DFT results

Crystal	Symmetry	Case	Functional	κ<sub>L</sub> along a in a single 100 nm grain [W/mK]	Single-grain lattice thermal conductivity κ<sub>l</sub> (b axis, 100 nm grain) [W/mK]	Grain-interior phonon thermal conductivity parallel to c at 100 nm grain size [W/mK]
Ca<sub>2</sub>LaInTe<sub>4</sub>	P2/m, no. 10	at 300 K	r²SCAN+rVV10	2.0	2.2	2.0
NiTiTeO6	P-31c, no. 163	600 K	r²SCAN+U	3.2	3.2	2.7
ordered Mg<sub>0.25</sub>Zn<sub>0.75</sub>S	I-42m, no. 121	at 300 K	r²SCAN	6.4	6.4	5.8
AuAlS<sub>2</sub>	P6<sub>3</sub>/mmc, no. 194	at 300 K	r²SCAN	9.0	9.0	11
ScP<sub>5</sub>	P2<sub>1</sub>/m, no. 11	at 600 K	r²SCAN	2.8	4.2	4.1
cadmium bromide	R-3m, no. 166	at 300 K	r²SCAN+rVV10	1.9	1.9	0.42
AgIn<sub>2</sub>AsTe<sub>2</sub>	I-4m2, no. 119	at 300 K	r²SCAN+rVV10	1.7	1.7	0.75
Sr<sub>2</sub>SiSe<sub>2</sub>S<sub>2</sub>	P2<sub>1</sub>/m, no. 11	at 300 K	r²SCAN+rVV10	0.65	0.89	0.71